{"compound": "ZrHfN₂", "space_group": "P-6m2", "method": "DFT (PBE)", "volume of the unit cell [Å³]": 47.76, "number of formula units Z": 1}
{"compound": "Ra₂MnO₃", "space_group": "Pnma", "method": "r2SCAN+U", "volume of the unit cell (24 atoms) [Å³]": 458.6}
{"compound": "La₂ScAlO₆", "space_group": "R-3", "method": "MACE-MPA-0 (machine-learned potential)", "volume of the unit cell (hexagonal axes) [Å³]": 367.4, "number of formula units Z": 3}
{"compound": "MgNi2Al", "space_group": "P4/mmm", "method": "DFT (r2SCAN)", "volume of the unit cell (4 atoms) [Å³]": 50.92}
{"compound": "Ti₂CrN", "space_group": "P6₃/mmc", "method": "DFT (PBEsol)", "volume of the unit cell (Z = 2) [Å³]": 95.89, "volume per atom [Å³]": 11.99}
{"compound": "cubic perovskite SrSnO₃", "method": "hybrid DFT (HSE06)", "volume of the unit cell (5 atoms) [Å³]": 66.90}
{"compound": "NbRu3Ni2Al4", "space_group": "Amm2", "method": "SevenNet-0 (machine-learned potential)", "volume of the unit cell (20 atoms) [Å³]": 271.9, "volume per atom [Å³]": 13.60}
{"compound": "RaAgSF", "space_group": "P4/nmm", "method": "DFT (r2SCAN)", "volume of the unit cell [Å³]": 179.2, "number of formula units Z": 2, "volume per atom [Å³]": 22.41}
{"compound": "TaVS₄", "space_group": "P2/m", "method": "r2SCAN+rVV10", "volume of the unit cell [Å³]": 117.4, "number of atoms in the cell": 6}
{"compound": "t-Na₃PS₄", "method": "r2SCAN+rVV10", "volume of the unit cell (Z = 2) [Å³]": 330.6}
{"compound": "MnCo₂Ni₄", "space_group": "Cm", "method": "DFT (r2SCAN)", "volume of the unit cell [Å³]": 154.7, "number of atoms in the cell": 14, "volume per atom [Å³]": 11.05}
{"compound": "orthorhombic LiGaSe₂", "method": "optB88-vdW", "volume of the unit cell [Å³]": 380.8, "number of formula units Z": 4, "volume per atom [Å³]": 23.80}